Calculated properties

We ran r²SCAN+SOC on electrons in chalcopyrite silver gallium ditelluride (remark: The undoped crystal's own electrons and holes change the coefficient by 10 μV/K or more up to 10¹⁸ per cm³ at 900 K, and the second set's often at heavier doping and lower temperature too. Those values hang on the gap, and on giving electrons and holes the same relaxation time. r2SCAN usually makes a gap too narrow. HSE06 gives these bands a gap of 1.05 eV) and found that its 900 K Seebeck coefficient when doped to 1e+18 carriers per cubic centimeter is -322 μV K⁻¹, its 900 K Seebeck coefficient when doped to 1e+19 carriers per cubic centimeter is -179 μV K⁻¹ and its 900 K Seebeck coefficient when doped to 1e+20 carriers per cubic centimeter is -122 μV K⁻¹.
We ran r²SCAN+rVV10 on InTeSe3 (space group P21/m, No. 11) and found that its real part of the dielectric function at 633 nm is 13 and its imaginary part of the relative permittivity at 633 nm is 20.
We ran r²SCAN on a (100)-oriented surface of Ti4ON3 (space group Pm-3m, No. 221) (top layer Ti2N2, then Ti2ON) and found that its work function is 2.69 eV.
We ran r²SCAN+rVV10 with HSE06 band edges on nitrogen on the selenium site (N_Se) in Ag2Al2TeSe3 (space group C2, No. 5) (Wyckoff position 2b at (0, 0.74, 0.5), most favourable chemical potential limit for the defect) and found that its ΔEf(q = 0) with the Fermi energy at the VBM is 3.22 eV and its ΔEf(q = -1) with the Fermi energy at the VBM is 3.31 eV.
We ran GGA-PBEsol on CsRbH2 (space group P4/mmm, No. 123) (under biaxial strain of +1.2% in the (110) plane) and found that its εzz (z normal to the (110) plane) is -0.625 %.
We ran r²SCAN+rVV10 on C28H18N6O10Zn2 (space group P-1, No. 2) and found that its G is 11.6 GPa, its Young's modulus of elasticity is 30.4 GPa, its Poisson ratio (ν) is 0.31, its mass per unit volume is 1.93 g/cm^3, its K is 20.3 GPa and its universal elastic anisotropy index is 4.2.
When CaCdC4N4S4 (space group C2, No. 5) is calculated with PET-OMAD-S (machine-learned potential), the lowest q = 0 optical phonon frequency ν_opt (minus sign if imaginary) is 58.29 cm^-1.
When Ce4Mo4Al7C3 (space group P-1, No. 2) is calculated with r²SCAN, the DOS at EF is 0.76 per eV per atom.
We ran rigid-ion Morse (force field) on GeSiO4 (space group Cmmm, No. 65) (under biaxial strain of +2% in the (001) plane) and found that its strain energy is 9.562 meV atom⁻¹ and its average in-plane normal stress (+ tensile, − compressive) is 8.089 GPa.
We ran HSE on a barium-on-copper antisite defect (Ba_Cu) in barium copper sulfide fluoride (space group P4/nmm, No. 129) and found that its trap level Et − Ev (0/+1) is 2.28 eV, its trap depth Ec − Et (0/+1) is 0.48 eV, its trap level Et − Ev (−1/0) is 2.49 eV and its trap depth Ec − Et (−1/0) is 0.28 eV.
We ran r²SCAN+D3(BJ) on W3MoS3Se5 (space group P3m1) (+1% biaxial strain in the (0001) plane) and found that its lowest q = 0 optical phonon frequency ν_opt (minus sign if imaginary) is 16.43 cm^-1.
When chromium on the gallium site (Cr_Ga) in CuPt-ordered Ga2AsP (space group R3m, No. 160) (Wyck. 3a, frac. coords. 0 0 0, most defect-favoring growth limit) is calculated with r²SCAN with HSE06 band edges, the formation energy with the Fermi level at midgap is 1.61 eV.